Simulation summary

the Boltzmann equation for a metal (on r2SCAN's electron-phonon coupling, with PBEsol's spin-orbit correction) run on Co3SnGe2 (cobalt tin germanide) (space group P-62m, No. 189) finished: mean free path of electrons at 300 K in r2SCAN, with any correction for spin-orbit coupling = 15.7 nm, phonon-limited resistivity at 300 K = 8.53 μΩ cm, resistivity at 300 K of a square wire 8 nm wide in r2SCAN, with any correction for spin-orbit coupling = 5.2 μΩ cm, Drude lifetime of the electrons at 300 K in r2SCAN, with any correction for spin-orbit coupling = 28.6 fs, ratio of the highest to the lowest resistivity by direction in r2SCAN, with any correction for spin-orbit coupling = 20.12, phonon-limited resistivity at 300 K along the best direction in r2SCAN, with any correction for spin-orbit coupling = 3.13 μΩ cm
phonons alone in r2SCAN, at 300 K run on rammelsbergite (NiAs2) (space group Pnnm) finished: mean free path of electrons at 300 K in r2SCAN, with any correction for spin-orbit coupling = 12.4 nm, phonon-limited resistivity at 300 K = 16.03 μΩ cm
the Boltzmann equation for a metal (on r2SCAN's electron-phonon coupling, with PBEsol's spin-orbit correction) run on Hf-Au compound HfAu3 (space group Pmmn, No. 59) finished: mean free path of electrons at 300 K in r2SCAN, with any correction for spin-orbit coupling = 6.6 nm, phonon-limited resistivity at 300 K in r2SCAN, with any correction for spin-orbit coupling = 24.69 μΩ cm, resistivity at 300 K of a square wire 8 nm wide in r2SCAN, with any correction for spin-orbit coupling = 28.4 μΩ cm, Drude lifetime of the electrons at 300 K in r2SCAN, with any correction for spin-orbit coupling = 9.6 fs, ratio of the highest to the lowest resistivity by direction = 2.22, phonon-limited resistivity at 300 K along the best direction = 17.77 μΩ cm